orthorhombic Cs$_{2}$HfLi$_{2}$Se$_{4}$ in C222; r²SCAN+rVV10 shifted to the HSE06 gap; n(0) 2.06; ε$_{∞}$ 4.24; optical constant n at 589 nm 2.15; optical anisotropy Δn in the long-wavelength limit 0.011; birefringence (λ = 589 nm) 0.010; V$_{d}$ 16
tetragonal O$_{4}$Tl$_{2}$U in I4/mmm; r²SCAN shifted to the HSE06 gap; n(0) 2.19; ε$_{∞}$ 4.81; optical constant n at 589 nm 2.27; optical anisotropy Δn in the long-wavelength limit 0.083; birefringence (λ = 589 nm) 0.078; V$_{d}$ 22
AgGaTeS in Cc; r²SCAN+rVV10 shifted to the HSE06 gap; n(0) 2.77; ε$_{∞}$ 7.65; optical constant n at 589 nm 3.18; optical anisotropy Δn in the long-wavelength limit 0.095; birefringence (λ = 589 nm) 0.121; photon energy at which the direct absorption coefficient reaches 1 μm⁻¹ 1.82 eV
triclinic C$_{12}$H$_{16}$N$_{6}$NiO$_{2}$S$_{2}$ in P$\bar{1}$; r²SCAN+rVV10 shifted to the HSE06 gap; n(0) 1.79; ε$_{∞}$ 3.20; optical constant n at 589 nm 1.84; optical anisotropy Δn in the long-wavelength limit 0.218; birefringence (λ = 589 nm) 0.239; V$_{d}$ 21
orthorhombic CsF$_{4}$IO in Pnma; r²SCAN shifted to the HSE06 gap; n(0) 1.58; ε$_{∞}$ 2.50; optical constant n at 589 nm 1.60; optical anisotropy Δn in the long-wavelength limit 0.031; birefringence (λ = 589 nm) 0.033; V$_{d}$ 45
rhombohedral DyLi$_{4}$Tb$_{3}$Te$_{8}$ in R$\bar{3}$m; r²SCAN+rVV10 shifted to the HSE06 gap; n(0) 2.78; ε$_{∞}$ 7.75; optical constant n at 589 nm 3.19; optical anisotropy Δn in the long-wavelength limit 0.135; birefringence (λ = 589 nm) 0.271; photon energy at which the direct absorption coefficient reaches 1 μm⁻¹ 2.75 eV
trigonal ordered K$_{1.5}$Li$_{0.5}$ZnH$_{4}$ in P$\bar{3}$m1; r²SCAN shifted to the HSE06 gap; n(0) 1.74; ε$_{∞}$ 3.02; optical constant n at 589 nm 1.78; optical anisotropy Δn in the long-wavelength limit 0.009; birefringence (λ = 589 nm) 0.012; V$_{d}$ 25
CsAg2Br3 in Cmcm; r²SCAN+rVV10 shifted to the HSE06 gap; n(0) 1.89; ε$_{∞}$ 3.56; optical constant n at 589 nm 1.94; optical anisotropy Δn in the long-wavelength limit 0.016; birefringence (λ = 589 nm) 0.024; V$_{d}$ 20
Ba2NpS6 in P42/nmc; r²SCAN+rVV10 shifted to the HSE06 gap; n(0) 2.44; ε$_{∞}$ 5.93; optical constant n at 589 nm 2.74; optical anisotropy Δn in the long-wavelength limit 0.136; birefringence (λ = 589 nm) 0.256; photon energy at which the direct absorption coefficient reaches 1 μm⁻¹ 2.28 eV
tetragonal AgCa$_{2}$F$_{8}$La in I4/mmm; r²SCAN shifted to the HSE06 gap; n(0) 1.53; ε$_{∞}$ 2.35; optical constant n at 589 nm 1.54; optical anisotropy Δn in the long-wavelength limit 0.006; birefringence (λ = 589 nm) 0.006; V$_{d}$ 83
rhombohedral CuGdO$_{2}$ in R$\bar{3}$m; r²SCAN shifted to the HSE06 gap; n(0) 2.09; ε$_{∞}$ 4.39; optical constant n at 589 nm 2.18; optical anisotropy Δn in the long-wavelength limit 0.134; birefringence (λ = 589 nm) 0.172; V$_{d}$ 16
rhombohedral C$_{21}$H$_{30}$CuF$_{6}$Sb in R3; r²SCAN+rVV10 shifted to the HSE06 gap; n(0) 1.68; ε$_{∞}$ 2.81; optical constant n at 589 nm 1.70; optical anisotropy Δn in the long-wavelength limit 0.086; birefringence (λ = 589 nm) 0.101; V$_{d}$ 39
monoclinic CuF$_{5}$Mg in C2/c; r²SCAN shifted to the HSE06 gap; n(0) 1.64; ε$_{∞}$ 2.70; optical constant n at 589 nm 1.70; optical anisotropy Δn in the long-wavelength limit 0.103; birefringence (λ = 589 nm) 0.134; V$_{d}$ 14
SnTe2S6 in C2/m; r²SCAN+rVV10 shifted to the HSE06 gap; n(0) 3.49; ε$_{∞}$ 12.2; optical constant n at 589 nm 4.36; optical anisotropy Δn in the long-wavelength limit 0.500; birefringence (λ = 589 nm) 1.159; photon energy at which the direct absorption coefficient reaches 1 μm⁻¹ 1.50 eV
trigonal BiO$_{6}$SbTe in P$\bar{3}$1c; r²SCAN shifted to the HSE06 gap; n(0) 2.39; ε$_{∞}$ 5.72; optical constant n at 589 nm 2.58; optical anisotropy Δn in the long-wavelength limit 0.089; birefringence (λ = 589 nm) 0.017; photon energy at which the direct absorption coefficient reaches 1 μm⁻¹ 2.39 eV
Na2BiAsTe4 in P2/m; r²SCAN+rVV10 shifted to the HSE06 gap; n(0) 3.91; ε$_{∞}$ 15.3; optical constant n at 589 nm 5.33; optical anisotropy Δn in the long-wavelength limit 0.611; birefringence (λ = 589 nm) 1.266; photon energy at which the direct absorption coefficient reaches 1 μm⁻¹ 1.55 eV